According to r²SCAN+rVV10, Y<sub>4</sub>Te<sub>2</sub>SeS<sub>4</sub> (#12) (calculated at 300 K) has a frequency below which heat is carried (50%) of 47 cm-1 and a frequency below which heat is carried (90%) of 239 cm-1.

According to DFT (r2SCAN), a Co<sub>3</sub>Y(0001) slab (#166) (top layer Y, then 3 Co) has a work function of 2.46 eV.